Task: estimate the PBEsol result for RuSn$_2$ [I4/mcm].
Answer: net magnetic moment 0.00 μB per atom

Task: estimate the HSE06+D3 result for PoTe$_2$ [P$\bar{3}$m1].
Answer: net magnetic moment 0.00 μB per atom

Task: estimate the r2SCAN result for Os$_4$Tl$_3$Zr$_6$ [I4/mmm] (remark: the magnetic order is undecided).
Answer: net magnetic moment 0.02 μB per atom

Task: estimate the r2SCAN result for Ba5Ca [C2/m].
Answer: net magnetic moment 0.02 μB per atom

Q: What does PBEsol give for Cu$_3$MnTe$_4$ [P$\bar{4}$3m]?
A: The net magnetic moment is 0.27 μB per atom.

Task: estimate the r2SCAN result for Bi$_2$Nb$_3$O$_{14}$Sr$_3$ [P$\bar{1}$] (remark: the magnetic order is undecided).
Answer: net magnetic moment 0.05 μB per atom

Q: What does r2SCAN give for CoFe$_2$Ti$_3$ [P$\bar{3}$m1]?
A: The net magnetic moment is 0.18 μB per atom.

Q: What does r2SCAN give for Mn3C [Pnma] (remark: the magnetic order is undecided)?
A: The net magnetic moment is 0.67 μB per atom.

Q: What does r2SCAN+rVV10 give for Cr$_2$Cs$_5$S$_6$ [P1]?
A: The net magnetic moment is 0.15 μB per atom.

Task: estimate the PBEsol result for CoSnF6 [I4/m] (spins alternating (110) planes).
Answer: net magnetic moment 0.00 μB per atom

Q: What does r2SCAN+D4 give for SbScSe$_3$ [P2$_1$/m]?
A: The net magnetic moment is 0.00 μB per atom.

Task: estimate the r2SCAN+U result for CoFe$_4$La$_2$O$_{15}$Sr$_3$ [R$\bar{3}$m].
Answer: net magnetic moment 0.76 μB per atom

Q: What does r2SCAN+rVV10 give for Br$_2$Cl$_6$Pu [C2/c]?
A: The net magnetic moment is 0.44 μB per atom.

Task: estimate the r2SCAN+U result for Li2MnSn3O8 [R-3m].
Answer: net magnetic moment 0.00 μB per atom

Q: What does r2SCAN give for EuMg2Al2N4 [Cm]?
A: The net magnetic moment is 0.78 μB per atom.

Q: What does r2SCAN+rVV10 give for AgCdCuSnTe$_4$ [I$\bar{4}$]?
A: The net magnetic moment is 0.00 μB per atom.

Q: What does r2SCAN+rVV10 give for Ag$_2$S$_3$SnTeZn [Cm]?
A: The net magnetic moment is 0.00 μB per atom.

Q: What does r2SCAN+U give for FeLi$_2$O$_8$W$_2$ [P$\bar{1}$]?
A: The net magnetic moment is 0.00 μB per atom.

Task: estimate the r2SCAN result for gold (Au).
Answer: net magnetic moment 0.00 μB per atom

Q: What does AM05 give for FeMoPt$_2$ [P4/mmm]?
A: The net magnetic moment is 0.83 μB per atom.

Task: estimate the r2SCAN result for KNbO(P2O7) [P21/c].
Answer: net magnetic moment 0.00 μB per atom

Task: estimate the r2SCAN result for GaSiTa$_3$ [Pmc2$_1$].
Answer: net magnetic moment 0.00 μB per atom

Task: estimate the r2SCAN result for B$_6$Fe$_{21}$Ti$_2$ [Fm$\bar{3}$m].
Answer: net magnetic moment 1.66 μB per atom

Q: What does PBEsol give for MnRh$_2$Ti [P4/mmm] (remark: not the ground state)?
A: The net magnetic moment is 1.02 μB per atom.